Zn2VO4 (C2/m) | r2SCAN+U | electrons per atom (filled shells, Zn 3d): 9.9 | band centre from the valence band top (filled shells, Zn 3d): -5.56 eV | electrons per atom (filled shells, V 3d): 2.9 | band centre from the valence band top (filled shells, V 3d): -3.27 eV | electrons per atom (filled shells, O 2p): 5.1 | band centre from the valence band top (filled shells, O 2p): -3.70 eV
Sb₄O₇ (P1̄) | r²SCAN | mean Bader charge (Sb): 2.27 e | mean Bader charge (O): -1.30 e
ZrAuCu (P-6m2), Cd substituting for Cu, 1 in 12 | PBEsol | substitution energy: 0.07 eV
Mg₂Rh₅GaB₂ (magnesium rhodium gallium boride) (P4/mbm) | r²SCAN | rms displacement along one axis at 0 K (Mg): 0.055 Å | rms displacement along one axis at 0 K (Rh): 0.033 Å | rms displacement along one axis at 0 K (Ga): 0.037 Å | rms displacement along one axis at 0 K (B): 0.059 Å
Ir₂GaGe (iridium gallium germanide) (Pmn2₁) | PBEsol | net moment: 0.00 μB/atom
LiBiHfS₄ (lithium bismuth hafnium sulfide) (Imma) | r2SCAN + spin-orbit coupling | valence spin splitting: 0.00 meV | valence spin splitting coefficient α: 0.00 eV Å | conduction spin splitting: 0.00 meV | conduction spin splitting coefficient α: 0.00 eV Å
Tl₂SeBr₆ (I4/m) | r²SCAN | volume: 31.8 Å³/atom
glassy cobalt-hafnium-boron (80 at.% Co, 7 at.% Hf and 13 at.% B) | r²SCAN (remark: a learned potential made the glass; this method failed its lab check) | vibrational thermal conductivity at 300 K: 0.78 W/(m K)